tetragonal Hf4ZrN5 (hafnium zirconium nitride) in #87 / phonons alone in PBEsol, at 300 K / 300 K mean free path of conduction electrons: 6.2 nm
orthorhombic W2C (tungsten carbide) in #60 / the Boltzmann equation for a metal (on r²SCAN's electron-phonon coupling, with PBEsol's spin-orbit correction) / 300 K mean free path of conduction electrons: 3.1 nm / electron-phonon resistivity ρe-ph at T = 300 K: 45.88 uOhm cm / 300 K resistivity of 8-nm-wide square nanowires from r2SCAN, corrected for spin-orbit interaction where applicable: 51.8 uOhm cm / electron transport relaxation time τtr at 300 K (Drude model, r2SCAN, incl. any SOC correction): 5.7 fs / resistivity anisotropy ρ_max/ρ_min (r2SCAN, with any spin-orbit correction): 1.55 / lowest principal value of ρe-ph at 300 K from r2SCAN with any correction for spin-orbit interaction: 39.65 uOhm cm [expt.: resistivity = 76 μΩ cm (orthorhombic)]